Simulation summary

* In₂GeSe (space group I4̄2d, no. 122): r2SCAN+SOC (remark: The undoped crystal's own electrons and holes change the coefficient by 10 μV/K or more up to 10¹⁸ per cm³ at 300 K, up to 10¹⁹ at 600 K and up to 10²⁰ at 900 K, and the second set's often at heavier doping and lower temperature too. Those values, of which some even have their sign reversed, hang on the gap, and on giving electrons and holes the same relaxation time. r2SCAN usually makes a gap too narrow. HSE06 gives these bands a gap of 0.43 eV) intrinsic carrier density at 300 K 6.5e+16 cm⁻³, intrinsic carrier density at 600 K 9.9e+17 cm⁻³, intrinsic carrier density at 900 K 3.7e+18 cm⁻³